Simulation summary

Within r²SCAN+rVV10, BaSr$_{2}$Te$_{3}$ [No. 164] is found to have an electron density of states mass of 0.94 m_e, an effective density of conduction states at 300 K of 2.3e+19 per cm³, a distance to the next conduction band of 1.35 eV, a hole mass of 0.67 m_e, a hole density of states mass of 1.0 m_e and an effective density of valence states at 300 K of 2.5e+19 per cm³.